DFT results

[DFT (PBEsol)] TiCoNi2Al2 intermetallic [Cmmm, #65]: unit cell volume = 144.4 Å³, number of formula units Z = 2
[r2SCAN+rVV10] Zr2TiRh intermetallic [P4/mmm, #123]: conventional cell volume (Z = 1) = 74.52 Å³